Simulation summary

Q: What does r2SCAN+rVV10 with HSE06 band edges give for a nitrogen dopant on a tellurium site (NTe) in calcium telluride CaTe2 in Pa-3, #205?
A: The zero-phonon line (ZPL) for electron capture at q = 0 is 1.74 eV, the Franck-Condon shift dFC for capture of an electron by a center of charge 0 is 0.36 eV, the mean phonon energy ħω for electron capture at q = 0 is 32 meV, the classical electron capture barrier for charge state 0 is 1.31 eV, the photoluminescence peak energy for radiative recombination of a conduction-band electron with the defect in charge state 0 is 1.38 eV and the FWHM at 300 K of the luminescence from electron capture by a centre of charge 0 is 0.34 eV.

Task: estimate the r²SCAN result for the iridium germanide Ir3Ge7 in Im-3m, #229.
Answer: threshold photon energy ħω_ib for interband absorption 0.44 eV, total solar absorptance of an opaque surface 49 %, luminous transmittance T_lum for a 10 nm thin film 21 % and absorptive part ε2 of the interband dielectric function averaged from 800 to 2500 nm 13

Q: What does r2SCAN+rVV10 give for a W(111) (Im-3m)/MoSe2(0001) (P6_3/mmc) stack (remark: this method failed a lab check: work of separation)?
A: The W_sep is 1.35 J/m2.

Task: estimate the r²SCAN result for a (100) slab of gold tin phosphide Au3SnP7 in P2_1/m, #11 (Au2Sn-terminated, with 2 P beneath).
Answer: change in distance of the outermost Sn atoms from the slab midplane on relaxation 0.00 Å and change in distance of the outermost Au atoms from the slab midplane on relaxation -0.46 Å

Task: estimate the HSE06 result for RuZnLaSr3O8 in Amm2, #38.
Answer: theoretical minimum vertical gap between the valence and conduction bands 2.64 eV

Q: What does r2SCAN+U+rVV10 give for the thallium nickel iron chloride TlNiFe2Cl8 in Cm, #8?
A: The conduction-band density-of-states effective mass is 9.8 m0, the effective DOS Nc (T = 300 K) is 7.7e+20 per cm³, the E(next same-spin CB) − E(lowest CB) is 0.04 eV, the separation between Ec↑ and Ec↓ is 1.07 eV, the mh is 14 m0 and the hole DOS mass mdh is 11 m0.

Task: estimate the HSE06 result for an oxygen monovacancy (VO) in non-crystalline Sr20Ti20O60 (at.%) (remark: this method missed its lab check; a learned potential made the glass).
Answer: standard deviation over sites of the vertical charge transition level above the VBM, charge +1 to +2 0.17 eV

Q: What does r²SCAN give for the actinium hafnium oxide Ac2HfO5 in Pnma, #62?
A: The total magnetic moment per atom is 0.00 μ_B/atom.

Q: What does r²SCAN give for the Y-Pd-Al compound Y5Pd2Al4 in Pbam, #55?
A: The absorptive part of the interband relative permittivity at 3 eV is 14 and the absorptive part of the interband relative permittivity at 5 eV is 6.9.

Q: What does r²SCAN give for Mg9ZnIn2 in P4/mmm?
A: The DOS at the Fermi level is 0.39 per eV per atom.

Task: estimate the HSE06 result for Nb on Hf's site in HfSnSi2O7 in C2 (remark: further charges may be stable).
Answer: (+1/0) level relative to the valence band maximum 1.86 eV, (+1/0) level's depth below the conduction band minimum 2.30 eV, (0/-1) level relative to the valence band maximum 2.71 eV, (0/-1) level's depth below the conduction band minimum 1.46 eV, (-1/-3) level relative to the valence band maximum 3.45 eV and (-1/-3) level's depth below the conduction band minimum 0.71 eV

Q: What does BEEF-vdW give for YFO (YFeO3) in R-3c, #167?
A: The total magnetic moment per atom is 0.72 μ_B/atom.